Calculated properties

Within r2SCAN+rVV10, Sc₂Te₃ [Fdd2, no. 43] is found to have a Vzz(Sc) of 1.52 ×10²¹ V/m², an EFG asymmetry parameter η at the Sc site of 0.57, a Sc quadrupolar coupling constant CQ (absolute value) of 8.10 MHz and a highest ν_NQR(Sc) of 1.68 MHz. Within r2SCAN meta-GGA, ScFe2GeC [Cmcm] is found to have a Vzz(Sc) of 2.73 ×10²¹ V/m², an EFG asymmetry parameter η at the Sc site of 0.08, a Sc quadrupolar coupling constant CQ (absolute value) of 14.5 MHz, a highest ν_NQR(Sc) of 3.11 MHz, a Vzz(Fe) of 3.18 ×10²¹ V/m² and an EFG asymmetry parameter η at the Fe site of 0.99. La₃YO [Pm3̄m, no. 221] was studied in r2SCAN+rVV10, where its Vzz(La) equals -19.2 ×10²¹ V/m², its EFG asymmetry parameter η at the La site equals 0.00, its La quadrupolar coupling constant CQ (absolute value) equals 95.8 MHz, its highest ν_NQR(La) equals 20.5 MHz, its Vzz(Y) equals 0.00 ×10²¹ V/m² and its Vzz(O) equals 0.00 ×10²¹ V/m². Within r2SCAN meta-GGA, Y₃O₃Se [R3̄, no. 148] is found to have a Vzz(Y) of 2.89 ×10²¹ V/m², an EFG asymmetry parameter η at the Y site of 0.65, a Vzz(O) of -1.55 ×10²¹ V/m², an EFG asymmetry parameter η at the O site of 0.45, an O quadrupolar coupling constant CQ (absolute value) of 0.960 MHz and a highest ν_NQR(O) of 0.278 MHz. ScRhIr₂B₂ [Cmmm, no. 65] was studied in r2SCAN meta-GGA, where its Vzz(B) equals -0.07 ×10²¹ V/m² and its highest ν_NQR(B) equals 0.040 MHz. ScIr₃B₂ [P6/mmm, no. 191] was studied in r2SCAN meta-GGA, where its Vzz(Sc) equals -0.30 ×10²¹ V/m², its EFG asymmetry parameter η at the Sc site equals 0.05, its Sc quadrupolar coupling constant CQ (absolute value) equals 1.58 MHz, its highest ν_NQR(Sc) equals 0.338 MHz and its EFG asymmetry parameter η at the B site equals 0.01. BaSrCuGe [R3m, no. 160] was studied in r2SCAN+rVV10, where its Vzz(Ba) equals -9.33 ×10²¹ V/m², its EFG asymmetry parameter η at the Ba site equals 0.00, its Ba quadrupolar coupling constant CQ (absolute value) equals 53.2 MHz, its highest ν_NQR(Ba) equals 26.6 MHz, its Vzz(Sr) equals -1.49 ×10²¹ V/m² and its EFG asymmetry parameter η at the Sr site equals 0.00. Ba2NiRhBi4 [Amm2] was studied in r2SCAN+rVV10, where its Vzz(Ni) equals 0.92 ×10²¹ V/m², its EFG asymmetry parameter η at the Ni site equals 0.61, its Ni quadrupolar coupling constant CQ (absolute value) equals 3.60 MHz, its highest ν_NQR(Ni) equals 1.91 MHz, its Vzz(Rh) equals -0.26 ×10²¹ V/m² and its EFG asymmetry parameter η at the Rh site equals 0.06. Within r2SCAN+rVV10, SrSn5Cl12 [C2/m] is found to have a Vzz(Sr) of 4.43 ×10²¹ V/m², an EFG asymmetry parameter η at the Sr site of 0.01, a Sr quadrupolar coupling constant CQ (absolute value) of 32.7 MHz and a highest ν_NQR(Sr) of 5.45 MHz. Within r2SCAN+U, SrAg3Ni4O12 [Im-3] is found to have a Vzz(Ag) of -7.58 ×10²¹ V/m², an EFG asymmetry parameter η at the Ag site of 0.25, a Vzz(Sr) of 0.00 ×10²¹ V/m², a Vzz(Ni) of -1.26 ×10²¹ V/m², an EFG asymmetry parameter η at the Ni site of 0.00 and a Ni quadrupolar coupling constant CQ (absolute value) of 4.95 MHz. Within r2SCAN meta-GGA, Sc₂GeTe [R3̄m, no. 166] is found to have a Vzz(Sc) of 0.21 ×10²¹ V/m², an EFG asymmetry parameter η at the Sc site of 0.00, a Sc quadrupolar coupling constant CQ (absolute value) of 1.14 MHz, a highest ν_NQR(Sc) of 0.244 MHz, a Vzz(Ge) of 0.16 ×10²¹ V/m² and an EFG asymmetry parameter η at the Ge site of 0.00. YTiMnGe₂ [I4̄m2, no. 119] was studied in r2SCAN meta-GGA, where its Vzz(Mn) equals 2.66 ×10²¹ V/m², its EFG asymmetry parameter η at the Mn site equals 0.00, its Mn quadrupolar coupling constant CQ (absolute value) equals 21.2 MHz, its highest ν_NQR(Mn) equals 6.36 MHz, its Vzz(Ge) equals 7.94 ×10²¹ V/m² and its EFG asymmetry parameter η at the Ge site equals 0.88.